Calculated properties

At the r2SCAN level, monoclinic Ga$_{2}$Sr$_{2}$Ba$_{3}$ (space group C2/m) shows an energy above the ground-state hull of 53 meV per atom, a cohesion energy of 2.44 eV per atom, an electronic density of states at the Fermi level N(E$_{F}$) of 0.74 per eV per atom, a bare electronic specific heat coefficient γ of 12.18 mJ/(mol K²) and a D$_{calc}$ of 3.85 g/cm³.

According to r2SCAN, monoclinic Ga$_{5}$Cu$_{2}$Ti$_{5}$ (space group C2/m) has an energy above the ground-state hull of 46 meV per atom, a cohesion energy of 4.19 eV per atom, an electronic density of states at the Fermi level N(E$_{F}$) of 0.52 per eV per atom, a bare electronic specific heat coefficient γ of 14.8 mJ/(mol K²) and a D$_{calc}$ of 6.51 g/cm³.

According to r2SCAN, orthorhombic Zn$_{6}$Cu$_{6}$Sc (space group Immm) has an energy above the ground-state hull of 12 meV per atom, a cohesion energy of 2.96 eV per atom, an electronic density of states at the Fermi level N(E$_{F}$) of 0.43 per eV per atom, a bare electronic specific heat coefficient γ of 13.0 mJ/(mol K²) and a D$_{calc}$ of 7.75 g/cm³.

At the r²SCAN, harmonic, at constant volume level, TaPd (space group P4/nmm) shows a r²SCAN-calculated harmonic lattice heat capacity C$_{v}$ at 298 K of 48.0 J/(mol K).